r2SCAN meta-GGA run on hexagonal In3Sr (P63/mmc) finished: absolute value of the nuclear quadrupole coupling constant of indium = 46.5 MHz, max. NQR freq. (In) = 7.49 MHz
GW (G0W0@r2SCAN) run on triclinic C6H10N4O8S2Zn (P-1) finished: calculated minimum direct band gap = 7.89 eV, QP weight at the VBM = 0.81, Z_CBM = 0.82, calculated E_gap with SO coupling = 7.88 eV, calculated smallest direct gap including spin–orbit coupling (SOC) = 7.89 eV
r2SCAN+rVV10 run on monoclinic NbRbOBr2Cl2 (C2) finished: effective mass of electrons = 2.50 m_0
r2SCAN with HSE06 band edges run on orthorhombic Pd3CaBa2O6 (Fmmm), palladium-on-calcium antisite defect (Pd_Ca) finished: zero-phonon line (ZPL) for hole capture at q = -1 = 1.57 eV
r2SCAN meta-GGA run on Co3Rh2 (C2/m) finished: E_form = 0.02 eV per atom
r2SCAN+rVV10 run on rhombohedral Al2SrAs2 (R-3m), at 300 K finished: κ_L along a = 13 W/m-K, lattice thermal conductivity along [010] = 13 W/m-K, phonon thermal conductivity parallel to c = 11 W/m-K
r2SCAN meta-GGA run on rhombohedral Pd3K2As (R-3m) finished: average net Bader charge per K atom = 0.71 e, average net Bader charge per Pd atom = -0.32 e, average net Bader charge per As atom = -0.46 e
HSE06 hybrid DFT run on C10H14CoN8O2 (P-1) finished: calculated minimum direct band gap = 4.38 eV